Computed values

- CaYAg6 in C2/m: r2SCAN D(EF) 0.44 per eV per atom